Calculated properties

We ran PET-MAD, anharmonic (SCPH), on a structure that the potential relaxed and DFT didn't on Laves phase Mg$_{2}$Cu$_{3}$Si (temperature: 77) and found that its S$_{vib}$ (77 K, SCPH, MLIP) is 28.8 J/(mol K) and its SCPH stabilisation temperature with a machine-learned force field is 0.0 K.

We ran a learned potential, harmonic, at constant volume, without any electrons' part, on a structure that the potential relaxed and DFT didn't on Y$_{2}$Au$_{6}$Si$_{3}$ [#189] and found that its harmonic vibrational heat capacity at T = 298 K using a machine-learning force field (MLFF) is 256 J/(mol K).

When MnFe3S4 [P-42m] is calculated with PBEsol+DMFT, the Sommerfeld parameter γ is 47.048 mJ/(mol K²).

We ran PET-OMAD-S (machine-learned potential) on Mg$_{2}$HfO$_{4}$ [#12] and found that its lowest Γ-point phonon frequency excluding acoustic modes (imaginary reported as negative) is 133.4 cm-1, its average linear thermal expansion coefficient at room temperature is 7.747 10⁻⁶/K, its Gruneisen gamma at room temperature is 1.278, its heat capacity at room temperature under constant pressure is 133.07 J/(mol K) and its 298.15 K entropy is 125.86 J/(mol K).

When Na$_{4}$Cu$_{3}$FeO$_{8}$ [#166] is calculated with r²SCAN+U, quasi-harmonic to first order, at constant pressure, with the electrons' part, if any, the heat capacity at constant pressure at room temperature (r2SCAN+U) is 330 J/(mol K).

When CsVSe$_{2}$ [#15] is calculated with PBEsol+DMFT, the Sommerfeld parameter γ is 61.60 mJ/(mol K²).

We ran r2SCAN on CaRh$_{4}$P$_{3}$ [#123] and found that its distance to the convex hull is 5 meV per atom, its atomisation energy per atom is 5.25 eV atom⁻¹, its Fermi-level density of states is 0.35 per eV per atom, its bare electronic specific heat coefficient γ is 6.56 mJ/(mol K²) and its theoretical density is 7.56 g/cm³.

When AuPb2 with Zn on 6 of 16 Pb sites is calculated with r2SCAN (remark: it fails the test of stability), the volumetric change from elements to compound is 3.11 %, the formation energy is -0.0688 eV/atom and the formation energy relative to competing phases is 0.0624 eV/atom.